Calculated properties

crystal, space group, functional, result
Rb3Np2S7, Cmmm, r²SCAN+rVV10, "sizes of spin moments (with spin-orbit coupling, Np) 1.81 μB"
Cu2Te2O5Cl2, P-4, r²SCAN+U, "sizes of spin moments (with spin-orbit coupling, Cu) 0.68 μB"
NaUI4, C2/m, r²SCAN+rVV10, "sizes of spin moments (with spin-orbit coupling, U) 2.72 μB; net spin moment (with spin-orbit coupling) 2.90 μB per formula unit"
CoIr, P2/m, r²SCAN, "sizes of spin moments (with spin-orbit coupling, Co) 1.96 μB"
Na3GdI6, C2, r²SCAN+rVV10, "sizes of spin moments (with spin-orbit coupling, Gd) 6.98 μB; net spin moment (with spin-orbit coupling) 6.98 μB per formula unit"
Fr3Cu2Cl6, I4/mmm, r²SCAN+rVV10, "sizes of spin moments (with spin-orbit coupling, Cu) 0.24 μB"
Nb2CoPt, P4/mmm, r²SCAN, "sizes of spin moments (with spin-orbit coupling, Co) 1.44 μB"
Ba2Y3Sn4, P2_1/c, r²SCAN, "sizes of spin moments (with spin-orbit coupling, Y) 0.12 μB; net spin moment (with spin-orbit coupling) 0.90 μB per formula unit"